Compound	Symmetry	System	Theory	Force from third-order IFCs as % of that from second-order IFCs at classical thermal displacements	Four-phonon scattering as a percentage of all scattering of heat-carrying phonons	Coherence contribution to lattice thermal conductivity in percent
CuF$_3$	R$\bar{3}$c	temperature: 600 K	DFT-r2SCAN	27	12	8
ordered Mg$_{0.5}$Zn$_{0.5}$Se	P$\bar{4}$m2	temperature: 300 K	r2SCAN+rVV10	21	18	0.00